formula; symmetry; theory; remark; total magnetic moment [μB/formula unit]
IrRhCo2; I-4m2; vdW-DF-cx; -; 2.46
V2CdCl6; C2/m; r2SCAN+rVV10; not the ground state; 6.00